| Crystal | Symmetry | Theory | Result |
|---|---|---|---|
| monoclinic Nb$_{6}$CP$_{5}$ | P2/m | SevenNet-l3i5 (machine-learned potential) | unit cell volume (12 atoms) 188.9 Å³; volume per atom 15.74 Å³ |
| rhombohedral TiZr$_{3}$C$_{3}$ | R3m | PET-MAD-S 1.6 (machine-learned potential) | unit-cell volume (hexagonal axes) 301.1 Å³; number of atoms in the cell 21 |
| monoclinic PdPt$_{2}$Br$_{6}$ | C2/c | r2SCAN+rVV10 | cell volume V 976.3 Å³; number of formula units Z 4 |
| 2-MnP4 | P-1 | DFT-PBEsol | unit cell volume 142.5 Å³; number of atoms in the cell 10 |
| BiAs | R3m | r2SCAN+rVV10 | unit-cell volume (hexagonal axes, 6 atoms) 167.2 Å³; volume per atom 27.86 Å³ |
| CuBr | Pa-3 | GFN1-xTB (tight binding) | volume of the conventional unit cell 357.0 Å³; number of atoms in the cell 16 |
| Sc2TiCN2 | P-3m1 | DFT-r2SCAN | unit-cell volume (6 atoms) 66.42 Å³ |
| tetragonal AlGe$_{2}$TaO$_{6}$ | P4/mmm | MACE-MPA-0 (machine-learned potential) | unit-cell volume 119.5 Å³; number of formula units Z 1 |